First-principles data

crystal; space group; case; theory; result
Ho3Ir3Ga8; Immm; -; r²SCAN; "L* 76; CIELAB a* -1; yellowness (b*) 2; CIELAB chroma C* 2"
CsOsF6; R-3m; -0.5% uniaxial strain along [1-100]; r²SCAN; total magnetic moment per atom 0.38 μ_B/atom